r²SCAN+rVV10 run on Ag8Hg7MoSb8Se16 in P1, #1 finished: cell volume V (40 atoms) = 1058 Å³
PBEsol run on MgZnSSe in R3m, #160 finished: cell volume V (hexagonal axes) = 270.3 Å³, number of formula units Z = 3
r2SCAN run on Li2Fe3Ni18B6 in R-3m, #166 finished: cell volume V (hexagonal axes, Z = 3) = 845.6 Å³, volume per atom = 9.720 Å³
PBE+U run on RbV3P5O19 in P1, #1 finished: cell volume V = 406.6 Å³, number of formula units Z = 1
r2SCAN run on SiSn in Fm-3m, #225 finished: cell volume V = 177.1 Å³, number of formula units Z = 4
r2SCAN run on AgLaF4 in I4/mcm, #140 finished: cell volume V (24 atoms) = 383.8 Å³, volume per atom = 15.99 Å³
EAM (force field) run on TiAg in P4/mmm, #123 finished: cell volume V = 35.43 Å³, number of formula units Z = 1
HSE06 run on ZrWO4 in Pc, #7 finished: cell volume V (Z = 2) = 131.7 Å³, volume per atom = 10.98 Å³
SevenNet-l3i5 (machine-learned potential) run on WSiC2 in P3m1, #156 finished: cell volume V (Z = 2) = 93.21 Å³
r2SCAN run on FeRuSi2 in Pmma finished: cell volume V (8 atoms) = 90.80 Å³
PBEsol run on Zr3TiPd2 in Amm2, #38 finished: cell volume V = 221.9 Å³, number of formula units Z = 2
PBEsol run on UIrSn in P-62m finished: cell volume V (Z = 3) = 183.6 Å³, volume per atom = 20.40 Å³